Simulation summary

Q: What does r2SCAN meta-GGA give for V4ZnGaC2 (space group P-6m2)?
A: The Re εr at 633 nm wavelength is 5.3 and the ε2 at 633 nm is 20.

Task: estimate the r2SCAN meta-GGA result for LiBeP (space group No. 129).
Answer: percent change in lattice parameter a per 1% change in volume 0.29 and percent c-axis strain at 1% volumetric strain 0.42

Task: estimate the HSE06 hybrid DFT result for C11H17ClPd (space group P-1).
Answer: calculated minimum vertical gap between the valence and conduction bands 4.28 eV and calculated band gap with SOC 4.22 eV

Q: What does r2SCAN+rVV10 give for cristobalite-type BAsO4 (space group No. 82)?
A: The magnetic moment per atom is 0.00 μB per atom.

Task: estimate the vdW-DF3-opt2 result for TaTi3Si4 (space group Pmm2).
Answer: electronic density of states near the Fermi level (within about 0.2 eV) 0.472 states/eV per atom

Q: What does r2SCAN+rVV10 give for MgZnSe2 (space group Pmn21)?
A: The formation energy from the elements is -1.13 eV/atom.

Task: estimate the r2SCAN+rVV10 result for C24H40O2 (space group No. 2).
Answer: rigidity modulus 6.3 GPa, elastic modulus (E) 16.0 GPa, Poisson's ratio σ 0.28, ρ 1.19 g/cm³, modulus of hydrostatic compression 11.7 GPa and universal elastic anisotropy index 1.6

Q: What does r2SCAN+rVV10 give for the (1 0 0) surface plane of C24H32CuN4O6 (space group No. 2) (outermost layer H (out of CH3), subsurface H (out of CH2), CH (out of CH2), H, CO, CH2 (out of CH3) and H)?
A: The local magnetic moment of the topmost Cu atoms is 0.66 μ_B.

Q: What does DFT (PBEsol) give for Al3InPAsSb2 (space group No. 38)?
A: The lowest optical-branch frequency at the BZ center (negative for an imaginary mode) is 49.34 cm⁻¹.

Q: What does r2SCAN+rVV10 give for LiSbF4 (space group No. 198)?
A: The V/N is 13.0 Å³ per atom.

Task: estimate the r2SCAN meta-GGA result for CsCl-type IrGa (space group Pm-3m).
Answer: pressure shift rate of the highest-frequency vibrational mode 2.2 cm-1/GPa, mode Grüneisen parameter γ of the highest optical phonon 3.04, min. Grüneisen γ (modes ≥ 50 cm-1) 3.04 and bulk modulus of elasticity 244 GPa

Q: What does r2SCAN+rVV10 give for K3La3TiS8 (space group No. 166)?
A: The energy offset between the first and second valence bands is 0.00 eV.

Q: What does r2SCAN meta-GGA give for Li2ReF6 (space group P42/mnm)?
A: The convex hull distance ΔE_hull is 0.0 meV/atom, the E_coh is 4.53 eV/atom, the ρ is 5.25 g/cm³ and the ΔHf (incl. SOC) is -2.746 eV/atom.

Q: What does r2SCAN meta-GGA give for La4IrPd (space group No. 15)?
A: The palladium electric field gradient (Vzz) is 9.91 ×10²¹ V/m², the EFG asymmetry parameter η at the Pd site is 0.82, the magnitude of CQ(Pd) is 158 MHz and the highest Pd NQR frequency is 43.1 MHz.

Q: What does r2SCAN meta-GGA give for Eu2Co12P7 (space group No. 174)?
A: The elastic modulus c11 is 328 GPa, the elastic modulus c12 is 123 GPa, the elastic modulus c13 is 114 GPa, the elastic modulus c33 is 291 GPa and the elastic modulus c44 is 121 GPa.

Task: estimate the SCAN+rVV10 result for Ga6NP5 (space group P3m1) (+1% biaxial strain in the (0001) plane).
Answer: V/N 18.9 Å³ per atom